First-principles data

| compound | symmetry | case | method | remark | result |
|---|---|---|---|---|---|
| Sr4ScTi3O12 | Im-3m, #229 | - | r²SCAN | - | plasma frequency 1.63 eV; rms Fermi velocity 2.16 ×10⁵ m/s; resistivity times mean free path 41.9 ×10⁻¹⁶ Ω m²; spin polarisation of current -94 % |
| BiNi2GaO6 | R3, #146 | -3.6% biaxial strain in (11-20), no Poisson relaxation | PBEsol+DMFT | - | largest lasting moment of a d shell in the paramagnet 1.736 μB; largest instantaneous moment of a d shell 1.827 μB |
| NdFe4Sb12 skutterudite | - | - | r²SCAN | - | bulk modulus 76 GPa |
| RuCu3Al4 | P4/mmm, #123 | neutral vacancy on the Cu sublattice (V_Cu) (site 2 of 3), relative to the pure elements, supercell of 32 atoms | PBEsol | - | formation energy 0.5 eV |
| Rb2Zr3OF12 | R-3m, #166 | - | r²SCAN | - | rms displacement at 298 K (F, c) 0.110 Å; rms displacement at 298 K (F, perpendicular to c) 0.106 Å |
| L12 HfPt3 | Pm-3m | -2.25% biaxial strain in the (001) plane | HSE06 | without LO-TO splitting | highest zone-center phonon 183 cm-1 |
| rock salt ZrC | - | - | r²SCAN | - | mean linear thermal expansion (1000 K) 7.3 ppm/K; mean linear thermal expansion (1300 K) 7.4 ppm/K |
| Ta2V3Ge | R-3m, #166 | - | r²SCAN | - | field gradient Vzz (Ta) -10.4 ×10²¹ V/m²; field gradient's asymmetry (Ta) 0.00; quadrupole coupling size (Ta) 794 MHz; highest NQR line (Ta) 170 MHz; field gradient Vzz (V) 2.56 ×10²¹ V/m²; field gradient's asymmetry (V) 0.32 |
| LaGe3N5 | P212121 | - | r²SCAN | - | hole mass (along b) 0.97 m_e; hole mass (along a) 2.7 m_e; hole mass (along c) 6.3 m_e |
| CaSc2TiO6 | R-3, #148 | - | SevenNet-0 (machine-learned potential) | - | lowest optical phonon at the zone centre (negative if imaginary) 122.2 cm⁻¹ |
| sinoite (Si2N2O) | - | vacancy–Al complex (V_O–Al_Si) | HSE06 | - | metastable transition level above valence band (+1/0) 2.16 eV; metastable transition level below conduction band (+1/0) 4.44 eV; metastable transition level above valence band (0/-1) 2.09 eV; metastable transition level below conduction band (0/-1) 4.52 eV |
| Na2ThAs2 | P-3m1, #164 | neutral vacancy on the As sublattice (V_As), 45-atom simulation cell | PBEsol | doubtful | net spin moment of the cell 0.311 μB; largest spin moment on one atom 0.014 μB |
| Zr3P | Cmcm, #63 | - | r²SCAN | - | bulk modulus 124 GPa |
| C24H26Co | P-1, #2 | - | r2SCAN+rVV10 | - | shear modulus 4.9 GPa; Young's modulus 12.7 GPa; Poisson ratio 0.29; density 1.35 g/cm³; hydrostatic bulk modulus 9.4 GPa; universal anisotropy index 1.9 |
| TiRhCuIn | F-43m, #216 | - | r²SCAN | - | plasma frequency 3.78 eV; rms Fermi velocity 3.28 ×10⁵ m/s; resistivity times mean free path 11.4 ×10⁻¹⁶ Ω m² |
| K2YbCuCl6 | Fm-3m, #225 | - | r2SCAN+rVV10 | - | states at Fermi level with spin-orbit coupling 0.53 per eV per atom |
| RbNaCoBr4 | P21/m, #11 | - | r2SCAN+U+rVV10 | - | field gradient Vzz (Rb) -2.40 ×10²¹ V/m²; field gradient's asymmetry (Rb) 0.23; quadrupole coupling size (Rb) 7.74 MHz; highest NQR line (Rb) 3.90 MHz; field gradient Vzz (Na) -0.53 ×10²¹ V/m²; field gradient's asymmetry (Na) 0.34 |
| SrLa2Mg3 | P4/mmm | - | r²SCAN | - | nearest neighbours (La–Mg) 3.44 Å; nearest neighbours (Sr–Mg) 3.63 Å |
| Ta4Au2CN | P-3m1, #164 | - | r²SCAN | - | formation energy -0.6 eV/atom |
| FeNiRh4Ga2 | P4/mmm | - | r2SCAN with spin–orbit coupling | - | orbital moments (spins along c, Ni) 0.076 μB; orbital moments (spins along a, Ni) 0.064 μB |
| K2GdF5 | Pnma, #62 | - | r²SCAN | - | field gradient Vzz (K) 1.30 ×10²¹ V/m²; field gradient's asymmetry (K) 0.96; quadrupole coupling size (K) 1.89 MHz; highest NQR line (K) 1.08 MHz; field gradient Vzz (Gd) -10.7 ×10²¹ V/m²; field gradient's asymmetry (Gd) 0.49 |
| La6AuIn | I4/mmm, #139 | - | r²SCAN | - | calculated band gap with spin-orbit coupling 0.00 eV |
| NaMg2Br5 | Cmcm, #63 | - | HSE06 | - | magnetic moment 0.0 μB/atom |
| hexagonal TaB2 | - | - | r²SCAN | - | strongest Raman line 808 cm-1 |